- Mn6OF11 (space group Cm): r2SCAN+U Curie temperature 38 K, mean field temperature 196 K, Curie Weiss temperature 33 K, magnon bandwidth 52 meV, spin wave stiffness 25 meV Å², exchange stiffness 0.39 pJ/m
- ordered SrSn0.5Ge0.5 (space group P2_1/m): r²SCAN elastic constant (C46) 5.1 GPa
- SrAg2O2 (space group I41/amd), electrons: HSE06 with spin–orbit coupling Seebeck coefficient at 300 K (doping 1e+18 per cm³) -510 μV/K, Seebeck coefficient at 300 K (doping 1e+19 per cm³) -313 μV/K, Seebeck coefficient at 300 K (doping 1e+20 per cm³) -130 μV/K, Seebeck coefficient at 300 K (doping 1e+21 per cm³) -30 μV/K
- HfPt4Ta (space group C2/m): r²SCAN quadrupole coupling size (Ta) 183 MHz, highest NQR line (Ta) 38.7 MHz
- CuGaPd14 (space group Amm2): r²SCAN mean Bader basin volume (Pd) 15.1 Å³, mean Bader basin volume (Cu) 11.4 Å³, mean Bader basin volume (Ga) 11.8 Å³
- InGa2Al (space group Pmmm): r²SCAN resistivity times mean free path along worst axis 8.06 ×10⁻¹⁶ Ω m²
- BiLa2Pd2 (space group P4/mbm), (201)-oriented surface, outermost layer Pd, subsurface La: r2SCAN+rVV10 work function 3.30 eV
- Al2O6SnSr (space group P-3m1): RPA@r2SCAN formation energy -2.65 eV per atom
- LiFeAs (space group P4/nmm), double counting: fixed, kelvin: 600: PBEsol+DMFT at 600 K with a fixed double counting magnetic ions' share of the states at the poorer edge of the gap by DMFT, taken as 0 if there is no gap or a wide band sets it 0.00 %
- Cd5MgS4SeTe (space group Cm): GGA-PBEsol shear modulus (Hill average) 15.74 GPa, Young's modulus (Hill average) 43.05 GPa, highest zone-centre vibration of the computed cell 324.6 cm⁻¹, energy of mixing from MgCd5S4Te2 and MgCd5S4Se2 in the Cm structure 4.200 meV/atom, Poisson's ratio (Hill average) 0.367, longitudinal speed of sound in a polycrystal 3.941 km/s
- MgAuZn2 (space group P4/mmm): HSE06 density of states within about 0.2 eV of the Fermi level 0.272 states/eV per atom, mean Fermi velocity 12.57 10⁵ m/s
- SSb2Sc3 (space group P-3m1), (11-20)-oriented surface, 5.9-Å-thick slab: r²SCAN mean distance to the nearest neighbour 2.717 Å, distance between the film's outermost nuclei 4.542 Å, shortest distance between two atoms 2.500 Å
- KAgS2O7 (space group P-1): r²SCAN electrons per atom (filled shells, K 3p) 6.0, band centre from the valence band top (filled shells, K 3p) -11.87 eV, electrons per atom (filled shells, Ag 4d) 9.9, band centre from the valence band top (filled shells, Ag 4d) -1.05 eV, electrons per atom (filled shells, S 3p) 1.2, band centre from the valence band top (filled shells, S 3p) -6.85 eV
- FeGaRu2 (space group Fm-3m): r²SCAN interband ε2 (3 eV) 21, interband ε2 (5 eV) 7.5
- Ca3N3Nb (space group Cmcm), T = 300 K: r²SCAN lattice thermal conductivity 6.4 W/(m K), isotopically pure lattice thermal conductivity 6.4 W/(m K), lattice thermal conductivity in 100 nm grains 4.2 W/(m K), lattice thermal diffusivity 3.2 mm²/s, isochoric heat capacity 2.01 MJ/(m³ K), heat capacity weighted anharmonic linewidth percent of frequency 1.8
- CsF3Pd (space group Pm-3m): r²SCAN isochoric specific heat at 298 K 0.387 J/(g K)
- ZnNiAl4O8 (space group R3m), at 600 K: r2SCAN+U lattice thermal conductivity 3.4 W/(m K), isotopically pure lattice thermal conductivity 3.4 W/(m K), lattice thermal conductivity in 100 nm grains 3.2 W/(m K), lattice thermal diffusivity 0.86 mm²/s, isochoric heat capacity 3.94 MJ/(m³ K), heat capacity weighted anharmonic linewidth percent of frequency 4.9
- Ag2CrF6 (space group P-1): r2SCAN+U states at the Fermi level per eV per atom of its element (Ag 4d) 0.17, states at the Fermi level per eV per atom of its element (Cr 3d) 0.21, states at the Fermi level per eV per atom of its element (F 2p) 0.030
- Fe5Si3 (space group I4/mcm): r²SCAN magnetic moment 0.00 μB per atom; vs measured: Fe5Si3 (D8_8 (Mn5Si3 type), P63/mcm): saturation moment per atom = 0.606 μB (0 K)
- Mg2ScAu (space group F-43m): MACE-MPA-0 (machine-learned potential) formation energy -0.41 eV per atom
- LaNRu2Si2 (space group I4/mmm): r²SCAN mean Bader charge (La) 1.80 e, mean Bader charge (Ru) -1.18 e, mean Bader charge (Si) 1.41 e, mean Bader charge (N) -2.26 e
- La2O9Ti3 (space group C2/m): HSE06 calculated band gap with spin-orbit coupling 3.56 eV
- Ga5Ge2Bi (space group P21): r²SCAN volume 22.6 Å³ per atom
- O6Se2Si (space group P2_1/c): r²SCAN (remark: without LO-TO splitting) highest zone-center phonon 888 cm⁻¹
- GePtSn (space group F-43m): r²SCAN reflectance (450 nm) 59 %, reflectance (550 nm) 53 %, reflectance (633 nm) 52 %, reflectance (650 nm) 52 %
- P2/c LuTaO4(010) on P63mc MgTe(10-10): r2SCAN+rVV10 work of separation 0.521 J/m², shortest distance across 2.05 Å, interface dipole -0.935 eV
- Ga2GeTe4 (space group C2): r2SCAN+rVV10 density 5.41 g/cm³, energy above competing phases 76 meV/atom, cohesive energy 3.09 eV/atom
- AlBa2GaPb2Zn4 (space group Amm2): GGA-PBEsol formation energy -0.29 eV per atom
- Cmcm TiSi2(001)/Cmcm TlI(111) stack: r2SCAN+rVV10 with HSE06 band edges (remark: this method failed a lab check: a barrier's change between two metals on one substrate) hole barrier 1.38 eV
- CrMn2Ru5 (space group Cm): r²SCAN bulk modulus 207 GPa
- BeCdSn2As4 (space group I-4): r2SCAN with spin–orbit coupling (remark: The undoped crystal's own electrons and holes change the coefficient by 10 μV/K or more up to 10¹⁸ per cm³ at 600 K and up to 10¹⁹ at 900 K, and the second set's often at heavier doping and lower temperature too. Those values, of which some even have their sign reversed, hang on the gap, and on giving electrons and holes the same relaxation time. r2SCAN usually makes a gap too narrow. HSE06 gives these bands a gap of 0.77 eV) undoped conductivity over relaxation time (300 K) 0.00021 ×10¹⁸ per Ω m s, undoped conductivity over relaxation time (600 K) 0.038 ×10¹⁸ per Ω m s, undoped conductivity over relaxation time (900 K) 0.31 ×10¹⁸ per Ω m s
- BrHgIn (space group P4/nmm): r2SCAN+rVV10 colour CIELAB (L*) 66, colour CIELAB (a*) 1, colour CIELAB (b*) -3, colour CIELAB (C*) 3